With a calculation of effective masses (r²SCAN on HSE06's structure, without spin-orbit coupling), we obtain for Sr2LuSbO6 (space group P2_1/c) an effective hole mass mh* along the direction of smallest mass of 1.69 mₑ, a highest hole effective mass in any crystal direction of 3.68 mₑ, an energy separation to the next band at the valence band maximum of 0.05 eV, a smallest splitting between the lowest and next conduction bands near the conduction band minimum of 0.42 eV, a closest approach in energy of the top valence band to the next lower band around the VBM of 0.00 eV and an energy of the lowest opposite-spin conduction state above the conduction band minimum of 0.00 eV.
With r²SCAN+rVV10, we obtain for CsSnVSe4 (space group P-1) an average volume per atom of 32.4 Å3/atom.